DFT results

## cubic ordered SrZr₀.₅Ti₀.₅O₃ [Fm3̄m]
r2SCAN results
energy above the hull (EAH): 27 meV per atom
cohesive energy: 6.60 eV per atom
ρ: 5.23 g/cm^3

## rhombohedral K₂Ca(SeO₃)₂ [R3̄m]
r2SCAN results
energy above the hull (EAH): 0.0 meV per atom
cohesive energy: 4.16 eV per atom
ρ: 3.39 g/cm^3

## orthorhombic InSn₂SbSe₅ [Cmc2₁]
r2SCAN+rVV10 results
energy above the hull (EAH): 39 meV per atom
cohesive energy: 3.32 eV per atom
ρ: 5.85 g/cm^3
spin-orbit-corrected formation energy per atom: -0.439 eV per atom

## rhombohedral Rb₃Dy₃HfS₈ [R3̄m]
r2SCAN+rVV10 results
remark: 4f levels left out
energy above the hull (EAH): 3 meV per atom
ρ: 4.71 g/cm^3

## rhombohedral CsPaSb₂ [R3̄m]
r2SCAN+rVV10 results
energy above the hull (EAH): 32 meV per atom
cohesive energy: 3.91 eV per atom
ρ: 6.41 g/cm^3
spin-orbit-corrected formation energy per atom: -0.636 eV per atom

## tetragonal AgCuCdGeSe₄ [I4̄]
r2SCAN+rVV10 results
energy above the hull (EAH): 13 meV per atom
cohesive energy: 3.31 eV per atom
ρ: 5.75 g/cm^3

## monoclinic C₁₀H₁₆O₃ [P2₁]
r2SCAN+rVV10 results
energy above the hull (EAH): 114 meV per atom
cohesive energy: 4.57 eV per atom
ρ: 1.27 g/cm^3

## orthorhombic Tl₅SbSe₄Cl₂ [Amm2]
r2SCAN+rVV10 results
energy above the hull (EAH): 58 meV per atom
cohesive energy: 2.93 eV per atom
ρ: 6.62 g/cm^3
spin-orbit-corrected formation energy per atom: -0.536 eV per atom

## monoclinic NaFe(SO₄)F·2H₂O [P2₁/m]
r2SCAN+U results
energy above the hull (EAH): 0.0 meV per atom
ρ: 2.73 g/cm^3

## orthorhombic Y₃O₂F₅ [Pnma]
r2SCAN results
energy above the hull (EAH): 0.0 meV per atom
cohesive energy: 6.58 eV per atom
ρ: 5.04 g/cm^3

## orthorhombic Hg₂Zn₂O₂(SeO₄)₂·H₂O [Pbcm]
r2SCAN results
energy above the hull (EAH): 0.0 meV per atom
cohesive energy: 3.30 eV per atom
ρ: 6.06 g/cm^3
spin-orbit-corrected formation energy per atom: -0.936 eV per atom

## monoclinic C₁₁H₁₀O₃ [P2₁]
r2SCAN+rVV10 results
energy above the hull (EAH): 234 meV per atom
cohesive energy: 5.08 eV per atom
ρ: 1.43 g/cm^3

## rhombohedral TlFe(CO₃)₂ [R3̄]
r2SCAN+U results
energy above the hull (EAH): 0.0 meV per atom
ρ: 4.87 g/cm^3
spin-orbit-corrected formation energy per atom: -1.494 eV per atom

## rhombohedral Rb₃VTeSe₃ [R3m]
r2SCAN+rVV10 results
energy above the hull (EAH): 52 meV per atom
cohesive energy: 3.40 eV per atom
ρ: 3.98 g/cm^3
spin-orbit-corrected formation energy per atom: -1.143 eV per atom

## rhombohedral Ag₂Zn(CO₃)₂ [R3̄]
r2SCAN results
energy above the hull (EAH): 35 meV per atom
cohesive energy: 4.73 eV per atom
ρ: 5.46 g/cm^3

## rhombohedral As₂Se₃ [R3̄m]
r2SCAN+rVV10 results
energy above the hull (EAH): 36 meV per atom
cohesive energy: 2.95 eV per atom
ρ: 5.56 g/cm^3
measured: As2Se3 (amorphous, glass): density 4.64 g/cm³; As2Se3 (phase not stated): cohesive energy 2.93 eV per atom (heats of formation)

## ekanite (Ca₂ThSi₈O₂₀)
r2SCAN results
energy above the hull (EAH): 0.0 meV per atom
cohesive energy: 6.59 eV per atom
ρ: 3.38 g/cm^3
spin-orbit-corrected formation energy per atom: -3.222 eV per atom
measured: density 3.36 g/cm³ (ekanite, single crystal, calculated from X-ray cell)

## orthorhombic La₃TiO₆ [Cmc2₁]
r2SCAN+U results
energy above the hull (EAH): 75 meV per atom
ρ: 5.76 g/cm^3

## triclinic La₂Si₂O₇ [P1]
r2SCAN results
energy above the hull (EAH): 18 meV per atom
cohesive energy: 6.84 eV per atom
ρ: 5.03 g/cm^3
measured: La2Si2O7 (monoclinic, P21/c): density 4.85 g/cm³

## monoclinic K₂B₁₂F₁₂ [C2/c]
r2SCAN results
energy above the hull (EAH): 105 meV per atom
cohesive energy: 5.34 eV per atom
ρ: 2.18 g/cm^3

## tetragonal CuPSe₃ [P4₂/mnm]
r2SCAN results
energy above the hull (EAH): 8 meV per atom
cohesive energy: 3.11 eV per atom
ρ: 4.47 g/cm^3

## Rb2HgPu3O12 [P-1]
r2SCAN+U results
energy above the hull (EAH): 70 meV per atom
ρ: 6.81 g/cm^3

## HgInGaSe4 [I-4]
r2SCAN+rVV10 results
energy above the hull (EAH): 0.0 meV per atom
cohesive energy: 3.05 eV per atom
ρ: 6.22 g/cm^3
spin-orbit-corrected formation energy per atom: -0.593 eV per atom

## monoclinic Na₃ErSb₂Te₆ [C2/m]
r2SCAN+rVV10 results
remark: 4f levels left out
energy above the hull (EAH): 3 meV per atom
ρ: 5.56 g/cm^3
spin-orbit-corrected formation energy per atom: -0.856 eV per atom